First-principles data

formula, theory, work of separation per unit area [J/m2], shortest interatomic distance across the interface [angstrom], dipole potential step across the interface [eV]
beryllium selenide (100)/zinc indium selenide (100) stack, r2SCAN+rVV10, 1.08, 2.15, 0.75